Calculated properties

Compound & Space group & Case & Method & Result \\
\hline
cubic Sc₃Rh₄TiTe₄ & P4̄3m, No. 215 & double counting: fixed, bands: r2scan, kelvin: 600 & r2SCAN+DMFT at 600 K with a fixed double counting & percentage of magnetic-ion-derived states at the poorer edge of the DMFT gap Eg, reported as 0 if Eg is zero or set by a wide band 0.00 % \\
C4N4S3 & Pbcn & - & r2SCAN+rVV10 & mean Bader atomic volume of carbon 9.3 Å^3; mean Bader atomic volume of nitrogen 18.6 Å^3; mean Bader atomic volume of sulfur 19.4 Å^3 \\
orthorhombic PdSe₂(001)/tetragonal AlInAs₂(112) [zincblende (110)] heterojunction, lattice match 2 & - & - & r2SCAN+rVV10 with HSE06 band edges & ΔEv (PdSe₂ relative to AlInAs₂) 0.635 eV \\
cubic ZnS(110) deposited on hexagonal BN(0001) & - & - & r2SCAN+rVV10 & W_sep 0.251 J/m²; shortest nearest-neighbour distance across the interface 3.26 Å; interface dipole Δ 0.154 eV \\
IrSbSe & Pmn21 & - & PBEsol & minimum optical phonon frequency ω_min at the Γ point (imaginary modes negative) 91.78 cm^-1 \\
tetragonal Ca₂InSn₂ & P4/mbm, No. 127 & - & r2SCAN & 11 component of the elastic stiffness tensor in Voigt notation 63.7 GPa; 12 component of the elastic stiffness tensor in Voigt notation 46.6 GPa; 13 component of the elastic stiffness tensor in Voigt notation 18.9 GPa; 33 component of the elastic stiffness tensor in Voigt notation 86.5 GPa; 44 component of the elastic stiffness tensor in Voigt notation 28.7 GPa; 66 component of the elastic stiffness tensor in Voigt notation 25.7 GPa \\
tetragonal Sr₄Bi₂O & I4mm, No. 107 & - & HSE06+SOC & S (undoped, τ ∝ 1/DOS, 600 K) -244 uV/K; S (undoped, τ ∝ 1/DOS, 900 K) -182 uV/K \\
Cs2CaHg2Se4 & C2/m & - & r2SCAN+rVV10 & E_hull 16 meV/atom; atomisation energy per atom 2.96 eV per atom; ρ 5.98 g/cc; energy of formation including the spin-orbit interaction -1.177 eV per atom \\